YCuSi (No. 187) by r2SCAN => compression modulus 103 GPa
Ru<sub>2</sub>WO<sub>6</sub> (No. 136) by r2SCAN+U => compression modulus 264 GPa